Calculated properties

Cr₂VO₆ in P4₂/mnm, no. 136
functional: r2SCAN+U
C11: 296 GPa
C12: 216 GPa
C13: 157 GPa
C33: 489 GPa
C44: 126 GPa
C66: 234 GPa

Cs3Be2PaO6 in P-3m1
functional: r2SCAN
C11: 149 GPa
C12: 43.1 GPa
C13: 19.1 GPa
C33: 55.8 GPa
C44: 9.3 GPa
C14: -1.4 GPa

YCoGe₂ in Cmcm, no. 63
functional: r2SCAN
C11: 173 GPa
C12: 75.9 GPa
C13: 63.2 GPa
C22: 193 GPa
C23: 104 GPa
C33: 188 GPa

MgCo₃FeO₈ in C2/m, no. 12
functional: r2SCAN+U
C11: 319 GPa
C12: 110 GPa
C13: 49.3 GPa
C22: 306 GPa
C23: 53.2 GPa
C33: 131 GPa

ZrTa₃Si₂ in Fmm2, no. 42
functional: r2SCAN
C44: 96.6 GPa
C55: 153 GPa
C66: 154 GPa

Y4SnCSb in Cmcm
functional: r2SCAN
C11: 138 GPa
C12: 33.2 GPa
C13: 43.0 GPa
C22: 157 GPa
C23: 33.3 GPa
C33: 138 GPa

Ni₃Ir in Pnma, no. 62
functional: r2SCAN
C44: 90.1 GPa
C55: 104 GPa
C66: 88.3 GPa

Ca2PtGa in R3m
functional: r2SCAN+rVV10
C11: 87.2 GPa
C12: 50.0 GPa
C13: 18.1 GPa
C33: 24.1 GPa
C44: 8.8 GPa
C14: 4.5 GPa

LaAg₃Zn₂ in P6/mmm, no. 191
functional: r2SCAN
C11: 124 GPa
C12: 58.9 GPa
C13: 66.8 GPa
C33: 125 GPa
C44: 36.5 GPa

La₆AuSe₅ in C2/m, no. 12
functional: r2SCAN+rVV10
C46: 20.0 GPa

Lu₃Y₁₃O₂₄ in C2, no. 5
functional: r2SCAN
C11: 246 GPa
C12: 114 GPa
C13: 94.6 GPa
C22: 227 GPa
C23: 114 GPa
C33: 247 GPa

Cu12GaSi3 in P4/mmm
functional: r2SCAN
C11: 215 GPa
C12: 133 GPa
C13: 133 GPa
C33: 214 GPa
C44: 86.2 GPa
C66: 86.4 GPa